Computed values

With r2SCAN+rVV10, we obtain for FeK3Se3 in P21/c, No. 14 an energy offset ΔE to the next same-spin valence band of 0.00 eV.
With r2SCAN+U, we obtain for TiGeMoO6 in P-31c, No. 163 an energy offset ΔE to the next same-spin valence band of 0.00 eV.